First-principles data

| Crystal | Space group | Method | Result |
|---|---|---|---|
| A15 trichromium silicide | - | SCAN | cell volume (Z = 2) 88.55 Å³ |
| cubic Y3Al | Pm-3m | PET-OMAD-S (machine-learned potential) | cell volume V (Z = 1) 104.7 Å³ |
| TlSe-type TlInTe2 | I4/mcm | r2SCAN | volume of the unit cell (Z = 4) 545.5 Å³ |
| tetragonal ZrTiSe4 | P-4m2 | PBE | volume of the unit cell 140.4 Å³; number of formula units Z 1 |